compound  symmetry  case  theory  result
TaMo2  I4/mmm, No. 139  on the lattice of WMo2  r²SCAN  calculated bandgap energy 0.00 eV
Ba2CePtO6  Fm-3m, No. 225  -  HSE  calculated bandgap energy 3.16 eV
Fe(BF4)F  P4/n, No. 85  double counting: following, kelvin: 600  PBEsol+DMFT at 600 K, paramagnetic  paramagnetic DMFT band gap 5.4 eV; largest long-time local moment (z component, paramagnetic DMFT) 3.9 Bohr magnetons; largest instantaneous local magnetic moment along one axis from DMFT 3.94 Bohr magnetons
CaAgSb  Pnma, No. 62  -  HSE  calculated smallest direct gap 0.84 eV